Task: estimate the VASP (PBE+U) result for the Na–S center in Al₃₀In₆N₃₆.
Answer: defect level above the VBM 1.445 eV, log₁₀ of the hole capture rate constant -10.1 cm³/s, temperature position of the DLTS peak 792 K and radiative electron trapping coefficient 0.0944 10⁻¹³ cm³/s

Task: estimate the VASP (PBE+U) result for 900-nm-thick Ca-containing Ga₂₀In₁₆N₃₆ with a background doping of 1 × 10¹⁷ cm⁻³.
Answer: defect level above the VBM 0.4694 eV and dark current density (log10) -24.5 A/cm²